1. Ag2AuTlTiSe4 [P-42m, tetragonal]: HSE12 average electron effective mass 1.06 m₀
2. CuAuSi [F-43m, cubic]: DFT-r2SCAN unscreened Drude plasma frequency ħω_p 8.90 eV, lowest plasmon excitation energy 13.78 eV, quasi-static Q_LSPR (−ε_1/ε_2) at 633 nm 7.0, solar absorptance of an opaque sample 17 %, fraction of daylight transmitted by a 10-nm-thick film 63 %, average imaginary part of the interband relative permittivity (800–2500 nm) 15
3. LuNiGa [Pnma, orthorhombic]: DFT-r2SCAN absolute value of the nuclear quadrupole coupling constant of nickel 14.6 MHz, highest Ni NQR frequency 7.68 MHz, Ga-site V_zz 6.26 ×10²¹ V/m², EFG asymmetry parameter η at the Ga site 0.03, absolute value of the nuclear quadrupole coupling constant of gallium 25.9 MHz, highest Ga NQR frequency 12.9 MHz
4. r-TiAl2, titanium-site bismuth (BiTi), 1 of 8 replaced: DFT-r2SCAN near-Fermi-level density of states (DOS, window half-width ≈ 0.4 eV) 0.491 states/eV per atom
5. KNaZnTe2 [C2/c, monoclinic]: r²SCAN+rVV10 shifted to the HSE06 gap long-wavelength limit of the optical refractive index n_∞ 2.26, high-frequency dielectric constant ε_∞ 5.10, n(589 nm) 2.44, long-wavelength Δn 0.130, birefringence (λ = 589 nm) 0.135, optical absorption edge at 1 μm⁻¹ (direct transitions only) 2.82 eV
6. MgS/ZnSe0.625Te0.375 on GaAs(001): HSE06+SOC conduction band lineup (ZnSe0.625Te0.375 measured from MgS) -0.294 eV, valence band lineup (MgS measured from ZnSe0.625Te0.375) -2.36 eV, calculated E_g(MgS) 4.53 eV, calculated E_g(ZnSe0.625Te0.375) 1.88 eV
7. orthorhombic copper metagermanate: r²SCAN+U+rVV10 density 5.26 g/cc, energy relative to competing phases 43 meV/atom [measured: density 5.1 g/cm³ (300 K)]
8. V2Al [I4/mmm, tetragonal]: DFT-HSE06 frequency of the lowest Γ-point optical mode (negative values denote imaginary frequencies) 284.4 cm^-1
9. MnPd3Pt4 [I4/mmm, tetragonal]: DFT-r2SCAN local magnetic moment on Mn 4.09 μ_B, local magnetic moment on Pt 0.26 μ_B
10. CH2N6O2 [P-1, triclinic]: r²SCAN+rVV10 C44 8.6 GPa, C55 10.2 GPa, C66 11.0 GPa, C14 0.6 GPa, C15 -3.8 GPa, C16 8.4 GPa
11. Ni6Pd5Ge6 [Cmm2, orthorhombic]: DFT-r2SCAN atomic volume 14.1 Å3/atom
12. Ca2Mg3Ga [R-3m, rhombohedral], gallium-site tin (SnGa), 1 of 4 replaced: OFR2 (remark: doubtful: it includes the strain energy of another functional's geometry) ΔE_sub -0.53 eV
13. BiScO3 [R3c], Bi on Sc's site, in the growth that favours it most: r²SCAN with HSE06 band edges (remark: further charges may be stable) defect formation energy at the valence band maximum (q = +2) -2.38 eV, defect formation energy at the valence band maximum (q = +1) -0.62 eV, defect formation energy at the valence band maximum (q = 0) 0.81 eV
14. HfTi4Fe5 [P4/mmm], 57Fe Mössbauer spectrum: DFT-r2SCAN mean IS (rel. to alpha-iron) -0.25 mm/s
15. SrInBi4 [Cmcm, orthorhombic]: r²SCAN+rVV10 reflectance (λ = 450 nm) 68 %, reflectance (λ = 550 nm) 69 %, reflectance (λ = 633 nm) 72 %, reflectance (λ = 650 nm) 72 %
16. Cs3Bi(AsO4)2 [P-3m1, trigonal]: DFT-r2SCAN average Cs Bader charge 0.88 e, average Bi Bader charge 2.17 e, average As Bader charge 2.77 e, average O Bader charge -1.29 e
17. MgMnRh4Ga2 [P4/mmm, tetragonal]: DFT-r2SCAN Drude plasma frequency 3.98 eV, v_F,rms 4.58 ×10⁵ m/s, product of resistivity and mean free path 15.1 ×10⁻¹⁶ Ω m², minimum unscreened plasma frequency 3.72 eV, maximum plasma energy ħω_p 4.10 eV, resistivity scaling figure of merit ρλ for the best axis 14.3 ×10⁻¹⁶ Ω m²
18. LiCuSe [F-43m]: DFT-r2SCAN density 5.08 g/cc, energy relative to competing phases 49 meV/atom, energy of cohesion 3.41 eV per atom
19. Sc5Mg2NiPd2 [P4/mbm, tetragonal]: DFT-r2SCAN Drude plasma frequency 2.65 eV, v_F,rms 2.66 ×10⁵ m/s, product of resistivity and mean free path 20.7 ×10⁻¹⁶ Ω m², minimum unscreened plasma frequency 2.37 eV, maximum plasma energy ħω_p 3.12 eV, resistivity scaling figure of merit ρλ for the best axis 17.6 ×10⁻¹⁶ Ω m²
20. Co5AgCu [I4mm, tetragonal]: DFT-r2SCAN near-Fermi-level density of states (DOS, window half-width ≈ 0.2 eV) 0.792 states/eV per atom, spin polarization near the Fermi level -68.18 %, max. atomic spin moment m_s 1.929 μ_B
21. BaSrTe2 [R3m], neutral Te vacancy (site 2 of 2), 28-atom cell, from the pure elements: DFT-r2SCAN E_form 4.63 eV
22. GdZnAsO(101) surface [P4/nmm, tetragonal], Gd termination above ZnO: DFT-r2SCAN surface energy γ 0.92 J/m²
23. 4H-germanium, palladium on a lattice site (PdGe) (site 2 of 2), 1 of 32 replaced: DFT-r2SCAN (remark: doubtful) ΔE_sub 0.61 eV
24. ordered CuTe0.5Se1.5 [Cc, monoclinic], electrons as charge carriers: HSE06+SOC S at carrier concentration 1e+18 cm⁻³ and T = 300 K -419 uV/K, S at carrier concentration 1e+19 cm⁻³ and T = 300 K -230 uV/K, S at carrier concentration 1e+20 cm⁻³ and T = 300 K -100 uV/K, S at carrier concentration 1e+21 cm⁻³ and T = 300 K -45 uV/K
25. strontium gallium sulfide [Fddd, orthorhombic]: DFT-r2SCAN ratio of bulk modulus to shear modulus 1.69, longitudinal wave speed c_L 4.64 km/s, shear-wave speed c_s 2.67 km/s, average acoustic velocity 2.96 km/s, Θ_D 307 K, κ_min 0.67 W/(m·K)
26. TaVB4(11-20) surface [P6/mmm, hexagonal], 9.1 Å thick: optB88-vdW E_vac − E_F 5.18 eV
27. ordered In0.25Al0.75P0.75Sb0.25 [Pmm2, orthorhombic]: DFT-r2SCAN formation energy from the elements -0.48 eV per atom
28. Zr3ON [R3c, rhombohedral]: DFT-r2SCAN atomic volume 14.4 Å3/atom
29. AuRhS2 [R-3m]: SevenNet-l3i5 (machine-learned potential) polycrystalline shear modulus in the Voigt-Reuss-Hill approximation 20.49 GPa, Hill-averaged Young's modulus 57.72 GPa, elastic constant C11 116.5 GPa, elastic constant C12 74.30 GPa, elastic constant C13 97.08 GPa, elastic constant C33 271.1 GPa
30. Yb5Fe4Al17Si6 [P4/mmm, tetragonal]: DFT-r2SCAN Bader volume averaged over Yb sites 15.5 Å³, Bader volume averaged over Fe sites 20.4 Å³, Bader volume averaged over Al sites 13.7 Å³, Bader volume averaged over Si sites 19.7 Å³
31. ordered Ba2NBr0.5I0.5 [R-3m, rhombohedral], at the lattice parameters of Sr4N2BrI: TPSS calculated minimum direct band gap 0.495 eV
32. LiAuAl2Se4 [I-42m, tetragonal]: TASK average electron effective mass 0.27 m₀